Simulation summary

NbTi3 intermetallic (space group No. 139) / PET-OMAD-S (machine-learned potential) (remark: doubtful: it relaxed to a cell whose proportions differ from the given one's by over 8%) / unit-cell volume: 134.0 Å³ / number of atoms in the cell: 8
TaNiPt2 intermetallic (space group No. 59) / r²SCAN / unit cell volume (8 atoms): 115.7 Å³
Pd2Ni2GeSi3 (space group No. 6) / MACE-MPA-0 (machine-learned potential) / cell volume (8 atoms): 110.7 Å³
L12 Ni3Pd (space group No. 221) / GGA-PBE / volume of the unit cell: 49.02 Å³ / number of formula units Z: 1
rubidium chloride (space group No. 194) / r²SCAN+rVV10 / cell volume V: 140.1 Å³ / number of atoms in the cell: 4 / volume per atom: 35.02 Å³
yttrium copper magnesium selenide YCuMgSe3 (space group No. 11) / r²SCAN / unit cell volume: 257.4 Å³ / number of atoms in the cell: 12
CaZn intermetallic (space group No. 63) / GGA-PBEsol / cell volume V (Z = 4): 202.3 Å³
WPt intermetallic (space group No. 123) / GGA-PBE / unit cell volume (2 atoms): 31.11 Å³
Rb3Cl2Br (space group No. 187) / MACE-MPA-0 (machine-learned potential) / cell volume V: 232.2 Å³ / number of formula units Z: 1 / volume per atom: 38.70 Å³
hafnium palladium antimonide Hf3Pd3Sb4 (space group No. 220) / r²SCAN / unit cell volume (40 atoms): 824.0 Å³ / volume per atom: 20.60 Å³
In2SSe2 (space group No. 166) / PET-OMAD-S+D3(BJ) (machine-learned potential) / volume of the unit cell (hexagonal axes, Z = 3): 338.8 Å³
AuIn2 intermetallic (space group No. 225) / PBE+D3 / cell volume (Z = 4): 287.0 Å³